- cubic NiCr<sub>2</sub>Te<sub>4</sub> (Fd-3m): r2SCAN volume of the unit cell (56 atoms) 1363 Å³, volume per atom 24.34 Å³
- hexagonal Gd<sub>2</sub>Tl (P6<sub>3</sub>/mmc): r2SCAN volume of the unit cell (6 atoms) 174.3 Å³
- monoclinic MgBeSi<sub>2</sub>P<sub>4</sub> (P2<sub>1</sub>): HSE06 volume of the unit cell (16 atoms) 298.6 Å³, volume per atom 18.66 Å³
- tetragonal Sr<sub>4</sub>BaS<sub>5</sub> (I4/mmm): MS2 volume of the unit cell 573.1 Å³, number of formula units Z 2